GaNi5Fe2 (space group Fmmm) was studied in r2SCAN meta-GGA, where its volume of the unit cell equals 357.4 Å³ and its number of atoms in the cell equals 32.
Within BEEF-vdW, TaV2C2 (space group C2/c) is found to have a cell volume (Z = 4) of 225.1 Å³ and a volume per atom of 11.26 Å³.
BaCaBiF (space group P4/nmm) was studied in HSE06 hybrid DFT, where its unit cell volume (Z = 2) equals 246.4 Å³.
Within r2SCAN meta-GGA, Pd16Ta5Ti7 (space group P4mm) is found to have a unit cell volume of 440.2 Å³ and a number of atoms in the cell of 28.
Within SevenNet-0 (machine-learned potential), wurtzite cadmium sulfide (space group P63mc) is found to have a unit cell volume of 105.1 Å³ and a number of formula units Z of 2.
Within rigid-ion Morse (force field), Ba2GeO4 (space group I4/mmm) is found to have a volume of the conventional unit cell (14 atoms) of 204.9 Å³.
Within r2SCAN meta-GGA, Al3Mn4Si5 (space group P4mm) is found to have a unit cell volume (Z = 1) of 142.0 Å³ and a volume per atom of 11.83 Å³.
Within r2SCAN meta-GGA, MnNb3S6 (space group P6322) is found to have a cell volume of 369.0 Å³ and a number of atoms in the cell of 20.
ZnCdO2 (space group P3m1) was studied in HSE06 hybrid DFT, where its cell volume V equals 56.16 Å³, its number of formula units Z equals 1 and its volume per atom equals 14.04 Å³.
Ba2MgPd3Sb4 (space group P-4m2) was studied in r2SCAN+rVV10, where its cell volume equals 250.4 Å³, its number of formula units Z equals 1 and its volume per atom equals 25.04 Å³.
AlCrSi (space group P3212) was studied in r2SCAN meta-GGA, where its volume of the unit cell equals 114.6 Å³, its number of formula units Z equals 3 and its volume per atom equals 12.73 Å³.
aluminum tantalate (space group I41md) was studied in HSE06 hybrid DFT, where its unit cell volume equals 246.7 Å³ and its number of formula units Z equals 4.